AlHSe (Pnnm, No. 58)
functional: r²SCAN+rVV10
hull distance: 32 meV/atom
atomisation energy per atom: 3.48 eV/atom
density ρ: 3.15 g/cc

AgGeNbO5 (C2/c, No. 15)
functional: DFT (r2SCAN)
hull distance: 25 meV/atom
atomisation energy per atom: 5.39 eV/atom
density ρ: 5.59 g/cc